First-principles data

Formula; Space group; Functional; Result
CsRb2BO3; Pmmn; r2SCAN; "principal component of the electric field gradient at the cesium site -16.1 ×10²¹ V/m²; Cs quadrupolar asymmetry parameter ηQ 0.19; size of the Cs NMR quadrupolar coupling CQ 1.33 MHz; highest zero-field quadrupole resonance frequency of the Cs nuclei 0.285 MHz; principal component of the electric field gradient at the rubidium site -5.94 ×10²¹ V/m²; Rb quadrupolar asymmetry parameter ηQ 0.32"
TmBi2O4Br; P4/mmm; r2SCAN; "shear modulus 43.9 GPa; E 111 GPa; transverse contraction ratio 0.26; crystallographic density Dx 8.87 g cm⁻³; bulk modulus −V(∂P/∂V) 68.7 GPa; elastic anisotropy (universal index) 1.5"